First-principles data

formula; space group; functional; remark; net magnetization [μB/atom]
NbY7Si8O28; No. 1; DFT (r2SCAN); the magnetic order is undecided; 0.0